LaRh3 (space group P63/mmc)
functional: DFT-r2SCAN
density: 10.28 g/cm³
energy above competing phases: -5 meV/atom
cohesive energy: 5.60 eV/atom
states at Fermi level: 0.86 per eV per atom

Ag2HgSiTe3Se (space group Cm), (010) face
functional: DFT-r2SCAN
adsorption energy of whole CH4 in r2SCAN: -0.12 eV